Task: estimate the r²SCAN result for ordered Zr0.5Ti0.5NbSi2 (space group Pmm2).
Answer: cell volume V 128.7 Å³ and number of atoms in the cell 8

Q: What does PBE+D3(BJ) give for AuSbBiCl (space group P3m1)?
A: The unit-cell volume is 202.2 Å³, the number of formula units Z is 2 and the volume per atom is 25.28 Å³.

Task: estimate the r²SCAN result for SrEu2PdO5 (space group P4/mbm).
Answer: volume of the conventional unit cell (Z = 2) 252.9 Å³

Q: What does rev-vdW-DF2 give for ordered SnSb2S1.5Te2.5 (space group Pm)?
A: The unit cell volume is 416.8 Å³, the number of atoms in the cell is 14 and the volume per atom is 29.77 Å³.

Q: What does LDA+U give for HfSiO4 (space group P63mc)?
A: The unit cell volume is 270.2 Å³ and the number of atoms in the cell is 12.

Q: What does r²SCAN give for Nb6Ni16Ge7 (space group Fm-3m)?
A: The conventional cell volume (Z = 4) is 1464 Å³.

Q: What does r²SCAN give for K5Sb2P2 (space group C2/m)?
A: The conventional cell volume (18 atoms) is 623.9 Å³.

Q: What does r²SCAN give for BaBiAsO6 (space group P312)?
A: The conventional cell volume (Z = 1) is 139.5 Å³.

Q: What does SevenNet-l3i5 (machine-learned potential) give for BiHF2 (space group P4/mmm)?
A: The unit-cell volume (Z = 1) is 86.58 Å³.

Q: What does HSE give for Ba3Lu2Hf3O12 (space group R3)?
A: The conventional cell volume (hexagonal axes) is 863.4 Å³, the number of formula units Z is 3 and the volume per atom is 14.39 Å³.

Task: estimate the r²SCAN result for Ti4GaN2 (space group Cmcm).
Answer: volume of the conventional unit cell (Z = 4) 345.8 Å³

Task: estimate the r2SCAN+D3(BJ) result for laitakarite (Bi4Se3).
Answer: unit cell volume (hexagonal axes, Z = 3) 643.5 Å³